{"compound": "GeS0.375Se0.625", "space_group": "Pnma", "system": "random alloy", "method": "HSE06 hybrid DFT", "theoretical electronic band gap [eV]": 1.47}
{"compound": "cubic TiNb15", "space_group": "#221", "method": "HISS", "theoretical electronic band gap [eV]": 0.00}